First-principles data

Cs4Au3As (space group Pmm2) by HSE06 hybrid DFT -> theoretical direct band gap 0.32 eV, theoretical electronic band gap E_g with SOC included 0.18 eV, theoretical min. direct gap (incl. SOC) 0.39 eV
RbAgPuCl5 (space group C2/c, no. 15) by r2SCAN+rVV10 -> magnitude of the Pu spin magnetic moment with spin-orbit coupling 4.55 μ_B, net μ_spin (SOC) 4.86 μB per formula unit
orthorhombic Fe7C3 (space group Pnma, no. 62) by PBE+D3 -> spin moment at the Fe site 1.81 μ_B
Na8GeAs4 (space group Fd-3m, no. 227), Na self-interstitial, in the growth that favours it most by r2SCAN with HSE06 band edges (remark: further charges may be stable) -> formation energy for E_F in the middle of the band gap 0.14 eV
Ca2TaO4F (space group Pnma, no. 62) by HSE06 hybrid DFT -> theoretical direct band gap 6.09 eV, volumetric mass density 4.84 g/cm^3
CsLiNpSe3 (space group Cmcm, no. 63) by r2SCAN+rVV10 -> effective electron mass in the c direction 2.0 mₑ, m_e* along a 4.3 mₑ
Sr2ScAgO6 (space group Fm-3m, no. 225) by DFT-LDA (remark: doubtful) -> hole eff. mass (directional harmonic avg.) 1.240 mₑ
TiSiO4 (space group F-43m, no. 216), hole self-trapping by r2SCAN meta-GGA -> self-trapping energy E_ST 0.41 eV, level energy relative to the VBM (E − E_VBM) 1.15 eV, lattice distortion energy 0.74 eV